First-principles data

[HSE06] YRhGa (Pnma), Zn substituting for Ga, 1 in 8: DOS near EF (about ±0.4 eV) = 0.425 states/eV per atom
[vdW-DF-C09] orthorhombic Ba2Pd3P3 (Immm, orthorhombic): DOS near EF (about ±0.4 eV) = 0.372 states/eV per atom
[HLE17] tetragonal La2Au4Al3Si (P-4m2, tetragonal), substitutional platinum impurity at the gold site (PtAu) (site 1 of 3), 1 in 16: DOS near EF (about ±0.4 eV) = 0.972 states/eV per atom
[BLYP] hexagonal CrAu3 (P6_3/mmc, hexagonal), spins 90° spiral: DOS near EF (about ±0.4 eV) = 0.430 states/eV per atom, largest local magnetic moment (spin contribution) = 3.917 Bohr magnetons, ΔE relative to the FM-initialised state = -45.07 meV per Cr atom
[PBEsol] orthorhombic MnPt2Cu5 (Pbam, orthorhombic), neutral manganese vacancy (VMn), 32-atom cell: DOS near EF (about ±0.4 eV) = 0.413 states/eV per atom, spin polarization near the Fermi level = 1.46 %, net magnetic moment of the simulation cell (spin only) = 4.387 Bohr magnetons, largest local magnetic moment (spin contribution) = 3.691 Bohr magnetons
[r2SCAN] orthorhombic WMo2CrC4 (Pmm2, orthorhombic), Pmm2 order with 44% unlike pairs: DOS near EF (about ±0.4 eV) = 0.238 states/eV per atom
[LDA] hexagonal Zr2Fe3Si (P6_3/mmc, hexagonal): DOS near EF (about ±0.4 eV) = 0.795 states/eV per atom, spin polarization near the Fermi level = -17.42 %, largest local magnetic moment (spin contribution) = 1.421 Bohr magnetons
[r2SCAN] trigonal Pb3SnZn2Te6 (P3m1, trigonal): DOS near EF (about ±0.4 eV) = 0.168 states/eV per atom